* Fe2Co3Ge (P-3m1): r²SCAN phonon contribution to the entropy (T = 50 K) 5.4 J/(mol K), phonon contribution to the entropy (T = 100 K) 34.8 J/(mol K), phonon contribution to the entropy (T = 200 K) 103.2 J/(mol K), phonon contribution to the entropy (T = 298 K) 154.8 J/(mol K), phonon contribution to the entropy (T = 600 K) 254.4 J/(mol K), phonon contribution to the entropy (T = 1000 K) 329.4 J/(mol K)